At the SCAN level, monoclinic K<sub>4</sub>ThSe<sub>4</sub> (C2/m) (remark: doubtful: it includes the strain energy of another functional's geometry) shows a formation energy of -1.58 eV per atom.

At the DFT (r2SCAN) level, tetragonal SrCu<sub>4</sub>Ga<sub>4</sub> (I4/m) shows a formation energy of -0.19 eV per atom.

At the PET-OMAD-S (machine-learned potential) level, Zn3AsBrCl2 (Pm) shows a formation energy of -0.73 eV per atom.

At the DFT (r2SCAN) level, RuAl6 (Cmcm) shows a formation energy of -0.35 eV per atom.

At the BEEF-vdW level, rhombohedral NaRhSe<sub>2</sub> (R-3m) shows a formation energy of -0.68 eV per atom.

At the r²SCAN+rVV10 level, Sr8Ag2N (C2/m) shows a formation energy of -0.23 eV per atom.

At the r²SCAN+rVV10 level, monoclinic Ru<sub>2</sub>InSb<sub>5</sub> (P2<sub>1</sub>) shows a formation energy of -0.22 eV per atom.

According to MACE-MPA-0 (machine-learned potential), orthorhombic FeAg<sub>6</sub>Cu<sub>2</sub> (Fmmm) has a formation energy of 0.18 eV per atom.